Crystal, Symmetry, Functional, Remark, B/G ratio, P-wave velocity V_P [km/s], Transverse sound velocity [km/s], Average acoustic velocity [km/s], Debye temperature [K], κ_min [W m⁻¹ K⁻¹]
Hf3ScY2N6, C2/m, r²SCAN, "metallic, and in good metals electrons carry most of the heat", 1.35, 6.95, 4.24, 4.69, 602, 1.6
IrLa4SeS2, P2/m, r2SCAN+rVV10, "metallic, and in good metals electrons carry most of the heat", 2.10, 4.17, 2.25, 2.51, 250, 0.54
Ba3CrB3O9, R-3, r2SCAN+U, -, 2.04, 5.56, 3.03, 3.38, 426, 1.2
Nb3Co6Si2, Im-3m, r²SCAN, "metallic, and in good metals electrons carry most of the heat", 1.55, 6.73, 3.96, 4.39, 565, 1.5
Mo2ZnBaO8, P-3m1, r²SCAN, -, 3.01, 4.65, 2.23, 2.51, 291, 0.77
Mo2Hf2C3, C2/m, r²SCAN, "metallic, and in good metals electrons carry most of the heat", 1.72, 6.02, 3.44, 3.83, 488, 1.3
Np2O5, C2/c, r²SCAN, -, 2.27, 4.63, 2.44, 2.73, 321, 0.83
C3H18N3Na3O9S3, R-3, r2SCAN+rVV10, -, 3.30, 4.61, 2.14, 2.41, 327, 1.0
V6GeP, Pm-3, r²SCAN, "metallic, and in good metals electrons carry most of the heat", 1.94, 7.29, 4.03, 4.49, 572, 1.6
La2Rh4SnSb3, P-4m2, r²SCAN, "metallic, and in good metals electrons carry most of the heat", 2.99, 4.46, 2.14, 2.41, 257, 0.62
ZnPd2RhSc4, R-3m, r²SCAN, "metallic, and in good metals electrons carry most of the heat", 2.62, 5.12, 2.58, 2.89, 330, 0.84
Rb2CaH4, I4/mmm, r²SCAN, -, 1.41, 3.90, 2.35, 2.60, 280, 0.63
Ru6TaZr5, Immm, r²SCAN, "metallic, and in good metals electrons carry most of the heat", 2.35, 5.61, 2.92, 3.27, 379, 0.96
Dy2ZnS2O14Te2, P-1, r²SCAN, -, 1.65, 4.19, 2.43, 2.69, 336, 0.88
Mn6ZrGe6, P6/mmm, r²SCAN, "metallic, and in good metals electrons carry most of the heat", 1.41, 6.03, 3.64, 4.02, 495, 1.3
AuRhBaP, P4/nmm, r²SCAN, "metallic, and in good metals electrons carry most of the heat", 2.26, 3.79, 2.00, 2.23, 235, 0.54
Cu2CaO4, I4_1/a, r²SCAN, -, 2.20, 6.49, 3.45, 3.86, 518, 1.5
Al2GaSc3, P4/mmm, r²SCAN, "metallic, and in good metals electrons carry most of the heat", 1.93, 6.06, 3.35, 3.74, 417, 1.0
Au2AlSn, P21/m, r²SCAN, "metallic, and in good metals electrons carry most of the heat", 4.56, 3.29, 1.35, 1.53, 170, 0.46
Ru2O5, C2/c, r²SCAN, -, 1.75, 6.88, 3.92, 4.36, 591, 1.7
SrCa4Te5, I4/mmm, r2SCAN+rVV10, -, 1.54, 4.11, 2.43, 2.69, 250, 0.48
Mn3FeP2, Pmc21, r²SCAN, "metallic, and in good metals electrons carry most of the heat", 1.71, 6.13, 3.51, 3.90, 506, 1.4
Zn3AuRh2, P4/mmm, r²SCAN, "metallic, and in good metals electrons carry most of the heat", 2.76, 4.63, 2.29, 2.57, 317, 0.88
Mg6RhPt, I4/mmm, r²SCAN, "metallic, and in good metals electrons carry most of the heat", 1.72, 4.59, 2.62, 2.92, 327, 0.78
AlY2CaN, P4/mmm, r²SCAN, "metallic, and in good metals electrons carry most of the heat", 1.24, 6.57, 4.10, 4.52, 479, 1.0
InRu2Sc8, Imm2, r²SCAN, "metallic, and in good metals electrons carry most of the heat", 2.83, 5.00, 2.45, 2.75, 295, 0.72
Al10PdLa2, I4/mmm, r²SCAN, "metallic, and in good metals electrons carry most of the heat", 1.70, 5.92, 3.40, 3.78, 413, 0.95
Mo2TlO2Cl7, P-1, r2SCAN+U+rVV10, -, 2.22, 2.71, 1.44, 1.61, 167, 0.38
NiZr6As2, P-62m, r²SCAN, "metallic, and in good metals electrons carry most of the heat", 1.82, 5.61, 3.16, 3.52, 389, 0.92
ordered Zr2In0.5Al0.5, C2/m, r²SCAN, "metallic, and in good metals electrons carry most of the heat", 1.88, 5.16, 2.88, 3.21, 343, 0.78
PtPd4Nb, Cmmm, r²SCAN, "metallic, and in good metals electrons carry most of the heat", 2.55, 4.93, 2.50, 2.80, 336, 0.90
Mg5Y2La, I4/mmm, r²SCAN, "metallic, and in good metals electrons carry most of the heat", 1.55, 4.72, 2.78, 3.08, 305, 0.63